Simulation summary

Q: What does PET-OMAD-S (machine-learned potential) give for cubic MgTiRhIn (F-43m)?
A: The lowest zone-center optical phonon frequency (negative if imaginary) is 149.9 1/cm, the direction-averaged CLTE at 300 K is 13.03 ppm/°C, the Grüneisen parameter at 300 K is 2.098, the Cp (300 K) is 94.68 J/(mol K) and the S(298.15 K) is 129.28 J/(mol K).

Task: estimate the DFT (PBEsol) result for trigonal CaAg2Se2 (P-3m1).
Answer: lowest zone-center optical phonon frequency (negative if imaginary) 65.05 1/cm, direction-averaged CLTE at 300 K 18.95 ppm/°C, α_⊥c(300 K) 20.72 ppm/°C, linear thermal expansion coefficient parallel to the c axis at 300 K 15.40 ppm/°C, Grüneisen parameter at 300 K 1.907 and Cp (300 K) 125.00 J/(mol K)

Task: estimate the PET-OMAD-S (machine-learned potential) result for cubic Ba2ZrSnO6 (Fm-3m).
Answer: lowest zone-center optical phonon frequency (negative if imaginary) 40.66 1/cm, direction-averaged CLTE at 300 K 8.302 ppm/°C, Grüneisen parameter at 300 K 1.562, Cp (300 K) 210.6 J/(mol K) and S(298.15 K) 251.4 J/(mol K)

Q: What does DFT (r2SCAN) give for cubic Ba2AuBi (Fm-3m)?
A: The lowest zone-center optical phonon frequency (negative if imaginary) is 34.89 1/cm, the direction-averaged CLTE at 300 K is 21.88 ppm/°C, the Grüneisen parameter at 300 K is 1.904, the Cp (300 K) is 102.68 J/(mol K) and the S(298.15 K) is 234.32 J/(mol K).